First-principles data

CuLiO2 (C2/m) by DFT-r2SCAN => effective mass of electrons 0.93 m0